{"formula": "RhSbBr6", "sg": "C2", "xc": "r2SCAN+rVV10", "monolayer electron affinity [eV]": 4.80, "layer thickness d (between outermost atomic centres) [Å]": 3.00, "interlayer spacing in the crystal [Å]": 6.15, "shortest interatomic distance between layers [Å]": 3.74}